Calculated properties

We ran r²SCAN+rVV10 on Rb<sub>4</sub>BiNp<sub>3</sub>Te<sub>8</sub> (R-3m) and found that its net magnetisation is 4.0 μB per formula unit.

We ran r²SCAN on ScTaB<sub>4</sub> (P6/mmm) and found that its magnetic moment is 0.00 μB per formula unit.

When BiScO<sub>4</sub> (P2/c) is calculated with r²SCAN, the magnetic moment is 0.00 μB/formula unit.

We ran HSE06+D3 on zinc-blende ZnPo and found that its magnetic moment is 0.00 μB per formula unit.

When Ta<sub>2</sub>VN<sub>5</sub> (C2/m) is calculated with r²SCAN (remark: the magnetic order is undecided), the magnetic moment is 0.36 μB/formula unit.

We ran r²SCAN+rVV10 on Ac<sub>5</sub>InTe<sub>4</sub> (I4/m) and found that its magnetic moment per formula unit is 0.00 μB.

When AgCuCdSiSe<sub>4</sub> (I-4) is calculated with r²SCAN, the total spin moment is 0.00 μB/formula unit.

We ran r²SCAN+rVV10 on LaC<sub>9</sub> (P6/mmm) and found that its total magnetic moment is 0.00 μB per formula unit.

We ran r²SCAN on TcRaF6 (R-3m) and found that its net magnetic moment is 0.00 μB/formula unit.

When AuInPb (R-3m) is calculated with r²SCAN, the magnetic moment is 0.00 μB per formula unit.

When Ti<sub>2</sub>N<sub>2</sub>S (P-3m1) is calculated with r²SCAN, the total magnetic moment per formula unit is 0.00 μB.

When Nd<sub>2</sub>ZnGa (Fm-3m) is calculated with r²SCAN (remark: 4f moments left out), the magnetic moment per formula unit is 0.00 μB.

When LaDyIn<sub>2</sub>O<sub>6</sub> (Pmn2<sub>1</sub>) is calculated with r²SCAN+rVV10 (remark: 4f moments left out), the total magnetic moment is 0.00 μB per formula unit.

We ran r²SCAN on Tl<sub>4</sub>SrS<sub>3</sub> (I4/mcm) and found that its net magnetic moment per f.u. is 0.00 μ_B.

When Pt6Pb2P (I4/mmm) is calculated with r²SCAN, the total magnetic moment is 0.00 μB per formula unit.

We ran r²SCAN on Mn<sub>5</sub>In<sub>2</sub>Al (I4/mmm) (remark: doubtful: it relaxed to a cell whose proportions differ from the given one's by over 8%; another spin order may be lower) and found that its net magnetic moment per f.u. is 18.14 μ_B.

We ran r²SCAN on KNbWO<sub>6</sub> (P4<sub>1</sub>) and found that its net moment is 0.00 μB/formula unit.

When MnPt (Pmma) is calculated with LDA (VWN), the magnetic moment is 0.00 μB/formula unit.

We ran r²SCAN on CoPtPdZn (Pmm2) (remark: another spin order may be lower) and found that its net moment per formula unit is 2.47 μB.

When CdInSbTe (Pmm2) is calculated with r²SCAN+rVV10, the net magnetic moment is 0.00 μB per formula unit.

We ran r²SCAN+U on MgTiMo(PO<sub>4</sub>)<sub>3</sub> (R3c) and found that its magnetic moment is 3.00 μB per formula unit.

When Mg4CuO5 (I4/m) is calculated with HSE (remark: other calculations of this phase find no net moment), the net moment is 1.0 μB/formula unit.

When Li2PbMnS4 (I-42m) is calculated with r²SCAN, the total spin moment is 3.00 μB/formula unit.

When CrOF (Pnma) is calculated with r²SCAN+U, the net moment per formula unit is 0.00 μB.

We ran r²SCAN on BaSrH<sub>3</sub> (P3m1) and found that its total spin moment is 0.55 μB per formula unit.

We ran r²SCAN on NaTcO(AsO4) (Pna21) and found that its total magnetic moment is 0.00 μB/formula unit.

We ran r²SCAN on Y<sub>5</sub>C<sub>3</sub>P (Cm) and found that its total spin moment is 0.00 μB/formula unit.

We ran r²SCAN on Na<sub>4</sub>EuGe<sub>2</sub>S<sub>6</sub> (C2) and found that its net magnetisation is 7.00 μB per formula unit.

When CoIrP (F-43m) is calculated with r²SCAN, the total spin moment per formula unit is 0.00 μB.

When Hf<sub>2</sub>Zr<sub>3</sub>Ir<sub>3</sub>H (Cmcm) is calculated with r²SCAN, the net magnetisation is 0.00 μB per formula unit.

We ran vdW-DF2 on LiEuPSe<sub>4</sub> (Ama2) (remark: in its own antiferromagnetic order) and found that its magnetic moment is 0.00 μB/formula unit.

When Cs<sub>2</sub>AgF<sub>4</sub> (Cmce) is calculated with r²SCAN (remark: the magnetic order is undecided), the total magnetic moment is 1.00 μB/formula unit.